Compound  Symmetry  Theory  Remark  Result
RbLa₂Mn₂O₇  I4/mmm  r2SCAN+U  the magnetic order is undecided  largest atomic moment 3.11 μB; magnetisation 0.53 T; size of the spin polarisation at Fermi level 100 %; lead of parallel spins over the best other order 1 meV per magnetic atom
Li₂SnV₃O₈  Cc  r2SCAN+U+rVV10  the magnetic order is undecided  largest atomic moment 1.41 μB; magnetisation 0.41 T; lead of parallel spins over the best other order 0.0 meV per magnetic atom
Li₃Cu(CO₃)(PO₄)  P2₁/m  r2SCAN+U  -  largest atomic moment 0.72 μB; magnetisation 0.00 T; lead of parallel spins over the best other order -11 meV per magnetic atom
SrCaMn₂Bi₂H₂  P3m1  HSE  -  largest atomic moment 3.60 μB; magnetisation 0.00 T; lead of parallel spins over the best other order -72 meV per magnetic atom
NaMoSi₂O₆  P1̄  r²SCAN  -  largest atomic moment 1.24 μB; magnetisation 0.00 T; lead of parallel spins over the best other order -168 meV per magnetic atom
LaNiO₂  C2/m  r2SCAN+U  -  largest atomic moment 0.92 μB; magnetisation 0.00 T; lead of parallel spins over the best other order -2.7 meV per magnetic atom
CoRu₂  P3̄m1  r²SCAN  the magnetic order is undecided  largest atomic moment 2.00 μB; magnetisation 0.55 T; size of the spin polarisation at Fermi level 34 %; lead of parallel spins over the best other order 0.0 meV per magnetic atom
Ca₃RuO₆  P2₁/c  r²SCAN  the magnetic order is undecided  largest atomic moment 1.11 μB; magnetisation 0.18 T; lead of parallel spins over the best other order 4 meV per magnetic atom